Calculated properties

formula & space group & theory & result \\
\hline
ordered Ga0.75Al0.25 & Pm-3m, #221 & DFT (r2SCAN) & cell volume V (4 atoms) 68.27 Å³ \\
CdHgZn2S4 & P-42m, #111 & DFT-PBEsol & cell volume V 175.4 Å³; number of formula units Z 1 \\
Sn3S2I2 & C2/m, #12 & PET-MAD-S 1.6 (machine-learned potential) & cell volume V (Z = 2) 480.0 Å³ \\
In4SbAs5 & Imm2 & SG4 & cell volume V 584.1 Å³; number of atoms in the cell 20 \\